DFT results

* UCo2Si2 [I4/mmm]: DFT (r2SCAN) net magnetic moment 0.35 μB per formula unit
* KAgO2 [Cmcm]: DFT (r2SCAN) total magnetic moment 0.00 μB per formula unit
* Fe2P [P-62m]: DFT-PBE total magnetic moment per formula unit 2.95 Bohr magnetons
* Nb5Se4 [I4/m]: DFT (r2SCAN) net moment per formula unit 0.00 μB